DFT results

At the HSE06 with spin–orbit coupling level, electrons in Rb2TeSe2 in Cmc21 shows a Seebeck coefficient (1e+18 cm⁻³ doping, 900 K) of -618 μV K⁻¹, a Seebeck coefficient (1e+19 cm⁻³ doping, 900 K) of -420 μV K⁻¹, a Seebeck coefficient (1e+20 cm⁻³ doping, 900 K) of -224 μV K⁻¹ and a Seebeck coefficient (1e+21 cm⁻³ doping, 900 K) of -73 μV K⁻¹.